Simulation summary

We ran HSE on NdRbSeS in R3m, No. 160 (remark: 4f levels left out) and found that its theoretical energy band gap is 2.8 eV.
We ran r²SCAN on AlGa$_{2}$Au$_{4}$Ca in R-3m, No. 166 and found that its C$_{abs}$/V of a small sphere in water (400–700 nm) is 14 μm²/μm³ and its C$_{abs}$/V of a small sphere in water (700–1350 nm) is 2.9 μm²/μm³.
We ran HSE06 with spin–orbit coupling on Zn$_{2}$SrSb$_{2}$ in P-3m1, No. 164 and found that its S (undoped, 300 K) is -96 uV/K, its S (undoped, 600 K) is -92 uV/K and its S (undoped, 900 K) is -85 uV/K.
We ran r²SCAN on ZnRh$_{2}$Co in Fm-3m, No. 225 and found that its bulk modulus B$_{0}$ is 211 GPa.
We ran r²SCAN on PbCu2O2 in C2/c and found that its shear elastic modulus is 19.6 GPa, its Young modulus is 52.8 GPa, its Poisson's ratio σ is 0.35, its ρ is 8.09 g/cm³, its modulus of hydrostatic compression is 53.1 GPa and its universal elastic anisotropy (A$_{U}$) is 0.73.
When GaIrSc in Pnma, No. 62 is calculated with r²SCAN, the bulk modulus B$_{0}$ is 147 GPa.
We ran r²SCAN on GaRhV in P6$_{3}$/mmc, No. 194 and found that its net spin moment is 0.0 μ_B/atom.
When the point defect $\mathrm{Sb_{Hg}}$ (site 1 of 4) in Zn$_{3}$Hg$_{4}$CdTe$_{8}$ in Cm, No. 8 (1/12 substitution) is calculated with GGA-PBEsol (remark: doubtful), the ΔE$_{sub}$ is 1.4 eV.
When UCaO$_{4}$ in R-3m, No. 166 is calculated with r²SCAN, the specific heat capacity at constant volume c$_{V}$ (T = 298 K) is 0.344 J g⁻¹ K⁻¹.
We ran r²SCAN on AuAgTi$_{2}$ in P4mm, No. 99 and found that its electric field gradient V$_{zz}$ at Ag is -6.10 ×10²¹ V/m² and its (V$_{xx}$ − V$_{yy}$)/V$_{zz}$ at the Ag site is 0.00.
We ran r²SCAN on Ag$_{2}$Ti in P6/mmm, No. 191 and found that its interband part of Im ε(ω) at a photon energy of 0.5 eV is 21, its interband part of Im ε(ω) at a photon energy of 0.75 eV is 17, its interband part of Im ε(ω) at a photon energy of 1 eV is 28, its interband part of Im ε(ω) at a photon energy of 1.25 eV is 47, its interband part of Im ε(ω) at a photon energy of 1.5 eV is 44 and its interband part of Im ε(ω) at a photon energy of 2 eV is 18.
When the $\mathrm{Al_{Si}}$–$\mathrm{V_{Si}}$ complex in 4H-SiC is calculated with HSE (remark: Al_Si–v_Si(-1) can rearrange into a lower defect; Al_Si–v_Si can rearrange into a lower defect; v_Si can rearrange into a lower defect), the E$_{bind}$ for $\mathrm{Al_{Si}}$ (q = -1) + $\mathrm{V_{Si}}$ (q = 0) ⇌ ($\mathrm{Al_{Si}}$–$\mathrm{V_{Si}}$) (q = -1) (isolated defects minus complex) is -0.14 eV.
When ZnCeRbSe$_{3}$ in Cmcm, No. 63 is calculated with r2SCAN+rVV10, the Ce magnetic moment is 1.01 μ_B.
When Co$_{3}$La$_{4}$O$_{9}$ in Pnma, No. 62 is calculated with r2SCAN+U, the hole effective mass along a is 1.4 m₀ and the m$_{h}$* along c is 5.3 m₀.
When Cu$_{4}$Zr$_{3}$Si$_{2}$ in P-62m, No. 189 is calculated with r²SCAN, the root mean square atomic displacement (Zr, ∥ c, 298 K) is 0.066 Å, the rms vibrational amplitude of zirconium in a direction perpendicular to c at 298 K is 0.065 Å, the root mean square atomic displacement (Cu, ∥ c, 298 K) is 0.078 Å, the rms vibrational amplitude of copper in a direction perpendicular to c at 298 K is 0.076 Å, the root mean square atomic displacement (Si, ∥ c, 298 K) is 0.062 Å and the rms vibrational amplitude of silicon in a direction perpendicular to c at 298 K is 0.070 Å.
When the neutral point defect $\mathrm{V_{Cu}}$ in CuYTe$_{2}$ in P2/m, No. 10 (at the Cu-rich extreme) is calculated with r2SCAN+rVV10, the formation enthalpy is -0.1 eV.
When NpPa$_{4}$O$_{10}$ in R-3m, No. 166 is calculated with r²SCAN, the density of states at the Fermi level is 0.36 per eV per atom.
When NaTaF6 in Fm-3m is calculated with r²SCAN, the E$_{f}$ is -3.5 eV per atom.
When ordered Cd$_{0.2}$Zn$_{0.8}$Se in I-4m2, No. 119 is calculated with a photodiode's simulation (drift-diffusion, with HSE06's gap and AMSET on r2SCAN's bands), the photodiode f$_{3dB}$ is 17.24 GHz, the bandwidth × quantum efficiency is 12.95 GHz, the photocurrent density at saturation is 4908.4 A/cm² and the quantum efficiency η at λ = 580 nm is 75 %.
We ran r²SCAN on Sn$_{2}$ZnSc in P4/mmm, No. 123 and found that its Re(ε) at 633 nm is -13 and its imaginary permittivity ε″ at 633 nm is 23.
As measured, unstrained BeO (P63mc) has a band gap of 10.6 eV. We ran DFT-LDA on BeO in P4$_{2}$/mnm, No. 136 ((001) in-plane biaxial strain of -0.5%) and found that its theoretical E$_{g}$ (direct) is 7.271 eV.
When Cu$_{2}$CaBaP$_{2}$ in P-3m1, No. 164 is calculated with r²SCAN, the abs(C$_{Q}$) for Ca is 0.449 MHz, the position of the highest-frequency peak in the calcium NQR spectrum is 0.096 MHz, the electric field gradient V$_{zz}$ at Cu is 11.6 ×10²¹ V/m², the (V$_{xx}$ − V$_{yy}$)/V$_{zz}$ at the Cu site is 0.00, the abs(C$_{Q}$) for Cu is 61.7 MHz and the position of the highest-frequency peak in the copper NQR spectrum is 30.8 MHz.
We ran r2SCAN+rVV10 on P41212 SiO2(100) on Pnma SrGd2O4(001) and found that its shortest distance across the interface is 1.63 Å.
We ran r2SCAN+rVV10 on C$_{15}$H$_{12}$O$_{4}$ in P2$_{1}$, No. 4 and found that its hole effective mass along the b axis is 4.3 m₀ and its hole effective mass at 2° from the c axis is 5.7 m₀.
When Mn2PtGa in P4/mmm is calculated with r²SCAN, the nearest-neighbour Mn–Ga distance is 2.74 Å and the nearest-neighbour Mn–Pt distance is 2.74 Å.
When Ga$_{2}$AlAg$_{3}$S$_{6}$ in P31c, No. 159 is calculated with DFT-LDA (remark: doubtful: it includes the strain energy of another functional's geometry), the E$_{f}$ is -0.6 eV per atom.
When Nb$_{3}$LaO$_{9}$ in C2/m, No. 12 is calculated with r²SCAN, the effective hole mass along a direction tilted 6° from the normal to the a–b plane is 1.9 m₀, the hole effective mass along the b axis is 2.6 m₀ and the m$_{h}$* (6° from a) is 3.0 m₀.
We ran r²SCAN on stannite-type SnMnCu$_{2}$S$_{4}$ and found that its abs(C$_{Q}$) for S is 18.9 MHz and its position of the highest-frequency peak in the sulfur NQR spectrum is 9.47 MHz.
We ran PBEsol+DMFT at 600 K, paramagnetic on SnV2O6 in P-31m and found that its ratio of the DMFT effective mass to the band mass is 2.30, its Sommerfeld coefficient γ per formula unit from DMFT is 55.7 mJ/(mol K²), its DMFT instantaneous local magnetic moment is 1.557 μ_B, its long-time μ$_{loc}$ (DMFT) is 0.71 μ_B and its paramagnetic DMFT band gap is 0.0 eV.
We ran r2SCAN+rVV10 on K2Cu2HfTe4 in C222 and found that its convex hull distance ΔE$_{hull}$ is 6 meV atom⁻¹, its cohesive energy per atom is 3.81 eV per atom, its ρ is 5.55 g/cm³ and its formation energy E$_{f}$ calculated with spin–orbit coupling (SOC) is -0.824 eV per atom.
We ran r²SCAN on Ni$_{4}$Sr$_{2}$GeSi in P-3m1, No. 164 and found that its number of electrons in occupied 3d states per Ni atom is 9.0, its barycentre of the filled part of the Ni 3d band referenced to the Fermi energy is -1.91 eV, its number of electrons in occupied 4s states per Ge atom is 1.5, its barycentre of the filled part of the Ge 4s band referenced to the Fermi energy is -9.50 eV, its number of electrons in occupied 4p states per Ge atom is 3.6 and its barycentre of the filled part of the Ge 4p band referenced to the Fermi energy is -3.52 eV.
When CoBi$_{2}$O$_{6}$ in P4$_{2}$/mnm, No. 136 is calculated with r2SCAN+U, the nearest-neighbour Co–O distance is 2.05 Å and the nearest-neighbour Bi–O distance is 2.11 Å.